At the DFT (r2SCAN) level, Ge4 Ir3 Pt1 (space group #6) shows a shear modulus of 74.4 GPa, a Young's modulus of 197 GPa, a Poisson ratio of 0.32, a density of 14 g/cm³, a hydrostatic bulk modulus of 179 GPa and a universal anisotropy index of 0.45.
According to DFT (r2SCAN), Ag3 Ba1 Ga2 (space group #191) has a shear modulus of 12 GPa and a Young's modulus of 33 GPa.
At the r2SCAN+rVV10 level, N1 Sb1 Se1 (space group #14) shows a shear modulus of 4.6 GPa, a Young's modulus of 11.5 GPa, a Poisson ratio of 0.25, a density of 3.71 g/cm³, a hydrostatic bulk modulus of 5.9 GPa and a universal anisotropy index of 8.4.
According to DFT (r2SCAN), Ca2Zn17 (space group R-3m) has a shear modulus of 47.2 GPa, a Young's modulus of 118 GPa, a Poisson ratio of 0.25, a density of 6.59 g/cm³, a hydrostatic bulk modulus of 79.9 GPa and a universal anisotropy index of 0.07.
According to DFT (r2SCAN), Co3 Ga4 Sc2 (space group #69) has a shear modulus of 46.2 GPa, a Young's modulus of 122 GPa, a Poisson ratio of 0.32, a density of 6.74 g/cm³, a hydrostatic bulk modulus of 115 GPa and a universal anisotropy index of 3.8.
According to DFT (r2SCAN), Ni2RuZn (space group P4/mmm) has a shear modulus of 96.0 GPa, a Young's modulus of 249 GPa, a Poisson ratio of 0.30, a density of 9.93 g/cm³, a hydrostatic bulk modulus of 206 GPa and a universal anisotropy index of 1.1.
According to r2SCAN+rVV10, As1 Sb1 Y2 (space group #194) has a shear modulus of 48.1 GPa, a Young's modulus of 119 GPa, a Poisson ratio of 0.23, a density of 5.71 g/cm³, a hydrostatic bulk modulus of 73.7 GPa and a universal anisotropy index of 0.29.
According to DFT (r2SCAN), C15 Dy12 Mn5 (space group #189) has a shear modulus of 75.3 GPa, a Young's modulus of 186 GPa, a Poisson ratio of 0.24, a density of 8.35 g/cm³, a hydrostatic bulk modulus of 118 GPa and a universal anisotropy index of 0.68.